[r²SCAN+rVV10] Ba3Mg2Sb4 (C2/m): energy above hull = 0.0 meV/atom, cohesive energy = 3.46 eV/atom, states at Fermi level = 0.10 per eV per atom, unenhanced Sommerfeld coefficient = 2.07 mJ/(mol K²), density = 4.98 g/cm³, formation energy with spin-orbit coupling = -1.078 eV/atom
[PBEsol+DMFT] ZrTiAs (I4/mmm), at 15 GPa: electronic heat capacity coefficient γ = 4.095 mJ/(mol K²)
[r2SCAN] crystalline Au5Sn: volume change on forming from the elements = -4.27 %, heat of formation = -16.14 kJ/mol, energy above competing phases = 21.06 kJ/mol
[PBEsol+DMFT] CoPt2Ni8 (C2/m): electronic heat capacity coefficient γ = 213.1 mJ/(mol K²)
[r²SCAN+U] CrWO3 (P21/c): vibrational entropy (50 K) = 5.0 J/(mol K), vibrational entropy (100 K) = 20.5 J/(mol K), vibrational entropy (200 K) = 58.0 J/(mol K), vibrational entropy (298 K) = 92.0 J/(mol K), vibrational entropy (600 K) = 167.0 J/(mol K), vibrational entropy (1000 K) = 228.0 J/(mol K)
[r2SCAN] PdSe (P42/m): vibrational entropy (50 K) = 7.8 J/(mol K), vibrational entropy (100 K) = 23.8 J/(mol K), vibrational entropy (200 K) = 50.6 J/(mol K), vibrational entropy (298 K) = 68.8 J/(mol K), vibrational entropy (600 K) = 102.4 J/(mol K), vibrational entropy (1000 K) = 127.8 J/(mol K)
[PET-OMAD-S (machine-learned potential)] ScAl3Ir4 (Im-3m): mean linear thermal expansion coefficient at 300 K = 7.589 10⁻⁶/K, mean Grüneisen parameter at 300 K = 1.839, heat capacity at constant pressure at 300 K = 182.08 J/(mol K), entropy at 298.15 K = 221.84 J/(mol K)
[r2SCAN] UCo2Ge2 (C2/m): energy above hull = 64 meV/atom, cohesive energy = 4.88 eV/atom, states at Fermi level = 0.71 per eV per atom, unenhanced Sommerfeld coefficient = 8.40 mJ/(mol K²), density = 10.6 g/cm³, formation energy with spin-orbit coupling = -0.352 eV/atom [observed: UCo2Ge2 (HT modification, P4/nmm): Sommerfeld coefficient 62 mJ/(mol K²)]